NbOI3 (space group C2, No. 5) was studied in r2SCAN+rVV10, where its niobium phonon band centre equals 201 cm⁻¹, its oxygen phonon band centre equals 405 cm⁻¹ and its iodine phonon band centre equals 86 cm⁻¹.
Within DFT-r2SCAN, Ca3Rh2Ge3O12 (space group Ia-3d, No. 230) is found to have a calcium phonon band centre of 222 cm⁻¹, a rhodium phonon band centre of 251 cm⁻¹, a germanium phonon band centre of 296 cm⁻¹ and an oxygen phonon band centre of 471 cm⁻¹.
BaRh2Ge2 (space group I4/mmm) was studied in DFT-r2SCAN, where its barium phonon band centre equals 84 cm⁻¹, its rhodium phonon band centre equals 165 cm⁻¹ and its germanium phonon band centre equals 185 cm⁻¹.
K2Zn3(SeO3)4 (space group C2/c, No. 15) was studied in DFT-r2SCAN, where its potassium phonon band centre equals 122 cm⁻¹, its zinc phonon band centre equals 174 cm⁻¹, its selenium phonon band centre equals 254 cm⁻¹ and its oxygen phonon band centre equals 421 cm⁻¹.